Task: estimate the r2SCAN meta-GGA result for LaNiAgGe2 (I-4m2).
Answer: second-order elastic constant C11 165 GPa, second-order elastic constant C12 61.2 GPa, second-order elastic constant C13 78.9 GPa, second-order elastic constant C33 153 GPa, second-order elastic constant C44 55.6 GPa and second-order elastic constant C66 43.5 GPa

Q: What does r²SCAN+rVV10 give for KBiGeS4 (P2_1/c)?
A: The second-order elastic constant C11 is 63.9 GPa, the second-order elastic constant C12 is 7.8 GPa, the second-order elastic constant C13 is 12.1 GPa, the second-order elastic constant C22 is 51.9 GPa, the second-order elastic constant C23 is 6.2 GPa and the second-order elastic constant C33 is 39.2 GPa.

Q: What does r²SCAN+U give for Ba2FeScO5 (P21/m)?
A: The second-order elastic constant C44 is 61.1 GPa, the second-order elastic constant C55 is 28.1 GPa, the second-order elastic constant C66 is 63.6 GPa, the second-order elastic constant C15 is -22.5 GPa, the second-order elastic constant C25 is -7.7 GPa and the second-order elastic constant C35 is 3.0 GPa.

Task: estimate the r²SCAN+U result for BiMnF5 (C2/c) (remark: elastically unstable).
Answer: second-order elastic constant C44 29.7 GPa, second-order elastic constant C55 42.1 GPa, second-order elastic constant C66 -0.8 GPa, second-order elastic constant C15 5.6 GPa, second-order elastic constant C25 -7.9 GPa and second-order elastic constant C35 -5.3 GPa